1. hexagonal Zr3Ru3Ge2B (P-62m): r²SCAN ρλ 18.7 10⁻¹⁶ Ω m², product of bulk resistivity and mean free path along the most favourable axis 7.0 10⁻¹⁶ Ω m², resistivity–mean free path product along the least favorable axis 120.3 10⁻¹⁶ Ω m², current spin polarization P (majority minus minority) 0.00 %